PET-OMat-S (machine-learned potential) gives nickel orthosilicate spinel a volume of the unit cell of 535.6 Å³ and a number of formula units Z of 8.

DFT-r2SCAN gives Y15MnGe16O56 (space group #8) a volume of the conventional unit cell of 1934 Å³ and a number of formula units Z of 2.

DFT-r2SCAN predicts that RhPdP (space group #216) has a unit-cell volume (Z = 4) of 174.2 Å³.

DFT-r2SCAN predicts that Ti2TaC2Bi (space group #194) has a unit cell volume of 169.7 Å³ and a number of formula units Z of 2.

DFT-r2SCAN gives half-Heusler ScPdSb (space group F-43m) a volume of the unit cell of 255.7 Å³ and a number of formula units Z of 4.

vdW-DF-cx gives Heusler HfCo2Sn (space group #225) a unit cell volume (Z = 4) of 239.5 Å³.

DFT-r2SCAN predicts that silver lanthanum molybdate (space group #82) has a volume of the conventional unit cell (Z = 2) of 334.4 Å³.

PBE+U predicts that Cd4CoO5 (space group #12) has a unit-cell volume of 257.4 Å³ and a number of formula units Z of 2.

HSEsol gives Cs2SbIBr6 (space group #225) a unit cell volume of 1625 Å³ and a number of formula units Z of 4.

MACE-MPA-0 (machine-learned potential) predicts that Na3ClBr2 (space group P-3m1) has a unit cell volume of 157.0 Å³ and a number of formula units Z of 1.

r2SCAN+D3(BJ) predicts that C3IN (space group #11) has a volume of the conventional unit cell of 209.2 Å³ and a number of atoms in the cell of 10.

DFT (LDA) predicts that silicon tetraiodide (space group #121) has a unit cell volume of 384.4 Å³, a number of atoms in the cell of 10 and a volume per atom of 38.44 Å³.